Calculated properties

When Ba3SrBi2S (Immm) is calculated with r²SCAN+rVV10, the bulk modulus B0 is 32 GPa.

We ran r²SCAN+rVV10 with HSE06 band edges on a SiO₂(110) [I-42d]/monoclinic Nb₂O₅(111) heterostructure and found that its hole barrier from SiO₂ into Nb₂O₅ is -0.778 eV and its electron barrier from Nb₂O₅ into SiO₂ is 2.94 eV.

We ran r²SCAN on GdTbAg₂Se₄ (Cmm2) and found that its net magnetic moment excluding Tb 4f moments is 0.00 μB per formula unit.

When CsO₃ (P2₁/c) is calculated with r²SCAN, the 1D u_rms(Cs) at 298 K is 0.178 Å and the 1D u_rms(O) at 298 K is 0.225 Å.

We ran r²SCAN+rVV10 on K₃FeS₃ (P2₁/c) and found that its largest sphere-integrated spin magnetic moment is 3.48 μB and its E(best non-AM order) − E(best AM order) is -233 meV per magnetic atom.

When Y₄Sc₂C₃ (C2/m) is calculated with PBEsol, the frequency of the lowest Γ-point optical mode (negative values denote imaginary frequencies) is 125.7 cm^-1.

We ran PBEsol + SOC on Sc3As2Te (P63/mmc) and found that its plasma frequency is 3.0 eV, its r.m.s. band velocity at the Fermi level is 0.50 ×10⁶ m/s, its ħω_ln is 22 meV, its coupling-weighted RMS phonon energy is 25 meV, its λ⟨ω²⟩ is 83 meV² and its median phonon energy weighted by α²F(ω)/ω is 26 meV.

We ran r²SCAN on Y6PtAs2Se3 (C2/m) and found that its N(EF) with SOC is 0.52 per eV per atom.